Simulation summary

Q: What does PET-OMat-S (machine-learned potential) give for Tl$_2$NiZrTe$_4$ (#121)?
A: The unit cell volume (Z = 2) is 505.8 Å³.

Task: estimate the DFT-PBEsol result for CdHfF$_6$ (#148).
Answer: volume of the unit cell (hexagonal axes) 446.5 Å³ and number of formula units Z 3

Q: What does DFT-r2SCAN give for ZrPdGa (#194)?
A: The unit-cell volume is 102.0 Å³ and the number of formula units Z is 2.

Task: estimate the DFT-r2SCAN result for HfZr$_2$TaAl$_3$ (#187).
Answer: volume of the unit cell 130.0 Å³ and number of formula units Z 1

Task: estimate the r²SCAN+rVV10 result for Rb$_4$HIBr$_2$ (#10).
Answer: cell volume V 322.2 Å³ and number of formula units Z 1

Q: What does r²SCAN+rVV10 give for spinel CuInSnS$_4$ (#74)?
A: The volume of the conventional unit cell (Z = 4) is 575.1 Å³ and the volume per atom is 20.54 Å³.

Q: What does DFT-PBEsol give for Li3As (P63/mmc)?
A: The volume of the unit cell (Z = 2) is 127.9 Å³.

Task: estimate the DFT-PBEsol result for In6Sb2SeS3 (Amm2).
Answer: cell volume 583.1 Å³ and number of formula units Z 2

Q: What does DFT-r2SCAN give for MnV2O4 (I41/amd)?
A: The cell volume is 302.1 Å³ and the number of atoms in the cell is 28.

Q: What does DFT-r2SCAN give for YRuIr (#74)?
A: The volume of the unit cell (12 atoms) is 213.0 Å³ and the volume per atom is 17.75 Å³.

Q: What does PBEsol+U give for CdInAlO4 (R3m)?
A: The unit cell volume (hexagonal axes) is 256.6 Å³, the number of atoms in the cell is 21 and the volume per atom is 12.22 Å³.

Q: What does DFT-HSE06 give for Sr$_3$Ga$_2$N$_4$ (#15)?
A: The unit cell volume (Z = 4) is 561.2 Å³.